DFT results

- orthorhombic Cu<sub>3</sub>NaO<sub>2</sub> (No. 72): HSE06 hybrid DFT κ<sub>ph</sub> at 300 K along the most thermally conductive direction, from the BTE at the HSE06 level 8.23 W/m·K
- tetragonal Cu<sub>2</sub>SrS<sub>2</sub> (No. 141): HSE06 hybrid DFT κ<sub>ph</sub> at 300 K along the most thermally conductive direction, from the BTE at the HSE06 level 1.49 W/m·K
- orthorhombic Ti<sub>2</sub>Li<sub>2</sub>O<sub>5</sub> (No. 37): HSE06 hybrid DFT κ<sub>ph</sub> at 300 K along the most thermally conductive direction, from the BTE at the HSE06 level 6.45 W/m·K
- orthorhombic TiBi<sub>2</sub>O<sub>5</sub> (No. 36): HSE06 hybrid DFT κ<sub>ph</sub> at 300 K along the most thermally conductive direction, from the BTE at the HSE06 level 1.89 W/m·K
- orthorhombic Pt<sub>4</sub>Cu<sub>2</sub>SiB<sub>2</sub>S<sub>10</sub> (No. 17), temperature: 300: HSE06 hybrid DFT κ<sub>ph</sub> at 300 K along the most thermally conductive direction, from the BTE at the HSE06 level 17.49 W/m·K, isotropic average of κ<sub>l</sub> at 300 K in the absence of isotopic disorder (HSE06 Boltzmann transport calculation) 13.70 W/m·K, 4-phonon scattering normalised by total scattering for heat-transporting modes at 300 K (phonon Boltzmann equation, HSE06 hybrid DFT) 5.6 %, phonon mean free path at 50% cumulative lattice thermal conductivity at 300 K (BTE, HSE06) 165.4 nm, a-axis lattice thermal conductivity at 300 K (BTE, HSE06) 17.08 W/m·K, HSE06 phonon thermal conductivity in the b direction at 300 K from Boltzmann transport theory 5.74 W/m·K
- CsZn2GeP3 (Ama2), temperature: 300: HSE06 hybrid DFT κ<sub>ph</sub> at 300 K along the most thermally conductive direction, from the BTE at the HSE06 level 3.15 W/m·K, isotropic average of κ<sub>l</sub> at 300 K in the absence of isotopic disorder (HSE06 Boltzmann transport calculation) 3.02 W/m·K, four-phonon contribution to the total scattering rate of heat-carrying phonons at 300 K (HSE06) 8 %, phonon mean free path at 50% cumulative lattice thermal conductivity at 300 K (BTE, HSE06) 48.9 nm, a-axis lattice thermal conductivity at 300 K (BTE, HSE06) 2.77 W/m·K, HSE06 phonon thermal conductivity in the b direction at 300 K from Boltzmann transport theory 3.15 W/m·K